With r²SCAN+U, we obtain for strontium bismuth iron oxide (Sr2BiFeO6) (space group #87) a size of the Bi NMR quadrupolar coupling CQ of 26.8 MHz, a maximum bismuth nuclear quadrupole resonance (NQR) frequency of 4.47 MHz, a principal EFG component Vzz at the Fe site of 1.25 ×10²¹ V/m² and a η of the EFG at Fe of 0.00.
With r²SCAN+rVV10, we obtain for ZrSeS (space group #11) (T/K = 600) a phononic part of the thermal conductivity of 3.8 W/m·K, a κ_lat without phonon-isotope scattering of 3.8 W/m·K, a κ_lat (grain size 100 nm) of 2.7 W/m·K, a lattice thermal diffusivity (D_lat) of 2.3 mm²/s, an isochoric volumetric heat capacity of 1.66 MJ/(m³ K) and a mode-heat-capacity-weighted average anharmonic linewidth as a percentage of frequency of 7.8.
Calculations on Na2ZnSiS4 (space group #82) with PET-OMAD-S (machine-learned potential) yield a G_VRH of 11.77 GPa, a VRH Young's modulus of 31.81 GPa, a second-order elastic constant C11 of 79.49 GPa, a second-order elastic constant C12 of 25.95 GPa, a second-order elastic constant C13 of 32.00 GPa and a second-order elastic constant C33 of 30.31 GPa.
Calculations on NaLi2AgIn2Ga2S8 (space group #5) with HSE yield a calculated band gap of 2.97 eV.
With r²SCAN, we obtain for the Mg-Ir-Au compound Mg6IrAu5 (space group #65) a stiffness coefficient c44 of 58.5 GPa, a stiffness coefficient c55 of 61.3 GPa and a stiffness coefficient c66 of 3.9 GPa.
With r²SCAN+rVV10, we obtain for the BaNbO3(100)/CaZn2P2(0001) interface a minimum interfacial distance of 2.06 Å and an interfacial dipole of -1.32 eV.
Calculations on ordered In0.5Al0.5Sb (space group #115) with r²SCAN+rVV10 and r²SCAN yield a max. longitudinal piezo coefficient e of 0.10 C m⁻², a maximum longitudinal piezoelectric strain coefficient of 1.4 pC/N, a highest shear-mode piezoelectric charge coefficient of 2.5 pC/N, an absolute value of the hydrostatic piezoelectric charge coefficient of 0.0 pC/N, a largest longitudinal piezoelectric voltage constant of 11.7 mV m/N and a square of the maximum thickness-mode electromechanical coupling factor of 0.1 %.
With r²SCAN, we obtain for hafnium rhodium germanide (Hf2Rh5Ge) (space group #55) a DOS at the Fermi level of 0.43 per eV per atom.
Calculations on N_O in monoclinic Ba2TiO4 (4e site (0.28, 0.01, 0.57)) with r²SCAN with HSE06 band edges (remark: further charges may be stable) yield a (3+/2+) triple donor level above the valence band of 1.26 eV, a (3+/2+) triple donor level below the conduction band of 4.48 eV, a (2+/+) double donor level above the valence band of 1.64 eV, a (2+/+) double donor level below the conduction band of 4.10 eV, a (+/0) donor level above the valence band of 2.21 eV and a (+/0) donor level below the conduction band of 3.53 eV.
With r²SCAN+rVV10, we obtain for C2H6AlF4N5 (space group #43) an energy above the hull (EAH) of 91 meV per atom, a cohesive energy of the solid of 4.57 eV per atom and a ρ_calc of 2.05 g cm⁻³.
Calculations on potassium magnesium hydride (K4Mg3H10) (space group #139) with HSE yield a calculated Eg (direct) of 4.80 eV.
With PET-OMAD-S (machine-learned potential), we obtain for MgPb2SSe2 (space group P-3m1) a lowest ω_opt(Γ) (< 0 if imaginary) of 46.49 cm^-1.